Simulation summary

intermetallic ScTiCoNi (F$\bar{4}$3m) by r2SCAN → nearest neighbours (Sc–Co) 2.66 Å, nearest neighbours (Ti–Co) 2.66 Å, nearest neighbours (Ti–Ni) 2.66 Å
RbZn$_{2}$(BO$_{3}$)Br$_{2}$ (R32) by r2SCAN → nearest neighbours (B–O) 1.38 Å, nearest neighbours (Zn–O) 1.95 Å, nearest neighbours (Zn–Br) 2.40 Å, nearest neighbours (Rb–Br) 3.40 Å
AgH3C5O3S (P-1) by r2SCAN → nearest neighbours (H–C) 1.08 Å, nearest neighbours (C–C) 1.37 Å, nearest neighbours (O–S) 1.46 Å, nearest neighbours (Ag–O) 2.32 Å
Rb$_{2}$CdI$_{2}$Cl$_{2}$ (I4/mmm) by r2SCAN+rVV10 → nearest neighbours (Cd–Cl) 2.64 Å, nearest neighbours (Cd–I) 2.92 Å, nearest neighbours (Rb–Cl) 3.46 Å
intermetallic TiTa$_{5}$Mn$_{6}$ (Cmmm) by r2SCAN → nearest neighbours (Ta–Mn) 2.61 Å, nearest neighbours (Ti–Mn) 2.62 Å
potassium aluminum antimonide K$_{2}$Al$_{2}$Sb$_{3}$ (P2$_{1}$/c) by r2SCAN+rVV10 → nearest neighbours (Al–Sb) 2.66 Å, nearest neighbours (K–Sb) 3.37 Å, nearest neighbours (K–Al) 3.44 Å
CrTiSe4 (P2/m) by r2SCAN+rVV10 → nearest neighbours (Cr–Se) 2.51 Å, nearest neighbours (Ti–Se) 2.52 Å
C$_{22}$H$_{30}$N$_{4}$O$_{2}$ (P$\bar{1}$) by r2SCAN+rVV10 → nearest neighbours (H–O) 1.01 Å, nearest neighbours (C–H) 1.08 Å, nearest neighbours (C–N) 1.31 Å, nearest neighbours (C–O) 1.35 Å, nearest neighbours (C–C) 1.37 Å
magnesium palladium platinum arsenide MgPdPt$_{4}$As (P4/mmm) by r2SCAN → nearest neighbours (Pt–As) 2.52 Å, nearest neighbours (Mg–Pd) 2.79 Å
rubidium lithium uranium selenide RbLiU$_{2}$Se$_{5}$ (I4/mcm) by r2SCAN+rVV10 → nearest neighbours (Li–Se) 2.48 Å, nearest neighbours (U–Se) 2.83 Å, nearest neighbours (Rb–Se) 3.57 Å
Ti2AlB2 (P4/mbm) by r2SCAN → nearest neighbours (B–B) 1.74 Å, nearest neighbours (Al–B) 2.34 Å, nearest neighbours (Ti–B) 2.38 Å
Sc$_{5}$NS$_{4}$ (I4/m) by r2SCAN → nearest neighbours (Sc–N) 2.23 Å, nearest neighbours (Sc–S) 2.55 Å
intermetallic LuPdSn (P$\bar{6}$2m) by r2SCAN → nearest neighbours (Pd–Sn) 2.76 Å, nearest neighbours (Lu–Pd) 2.99 Å
gamma-sodium tetrafluoroberyllate (Pnma) by r2SCAN → nearest neighbours (Be–F) 1.54 Å, nearest neighbours (Na–F) 2.23 Å
intermetallic Y$_{3}$FeAl$_{3}$Sn$_{2}$ (P$\bar{6}$2m) by r2SCAN → nearest neighbours (Fe–Al) 2.66 Å, nearest neighbours (Y–Fe) 2.83 Å, nearest neighbours (Al–Sn) 2.94 Å
In$_{2}$SiF$_{6}$ (Fm$\bar{3}$m) by r2SCAN → nearest neighbours (Si–F) 1.70 Å, nearest neighbours (In–F) 3.01 Å
PbSnS3 (Pnma) by r2SCAN+rVV10 → nearest neighbours (Sn–S) 2.49 Å, nearest neighbours (Pb–S) 2.77 Å
radium technetium oxide Ra$_{3}$Tc$_{2}$O$_{7}$ (I4/mmm) by r2SCAN → nearest neighbours (Tc–O) 2.01 Å, nearest neighbours (Ra–O) 2.84 Å
intermetallic Pd$_{14}$AuIn (Amm2) by r2SCAN → nearest neighbours (Pd–Pd) 2.77 Å, nearest neighbours (Pd–Au) 2.78 Å, nearest neighbours (Pd–In) 2.78 Å
K2SrCu(NO2)6 (Fmmm) by r2SCAN+U → nearest neighbours (N–O) 1.24 Å, nearest neighbours (Cu–N) 2.04 Å, nearest neighbours (Sr–O) 2.69 Å, nearest neighbours (K–O) 3.03 Å
K$_{3}$Er$_{2}$SbTe$_{6}$ (C2/m) by r2SCAN+rVV10 → nearest neighbours (Er–Te) 3.07 Å, nearest neighbours (Sb–Te) 3.08 Å, nearest neighbours (K–Te) 3.48 Å
Li3Pd2Sn (Fddd) by r2SCAN → nearest neighbours (Li–Pd) 2.74 Å, nearest neighbours (Pd–Sn) 2.74 Å
MnRh3Zn4 (P4/mmm) by r2SCAN → nearest neighbours (Rh–Zn) 2.53 Å, nearest neighbours (Mn–Zn) 2.64 Å
HfTi2Sn (P4/mmm) by r2SCAN → nearest neighbours (Hf–Ti) 2.96 Å, nearest neighbours (Ti–Sn) 2.96 Å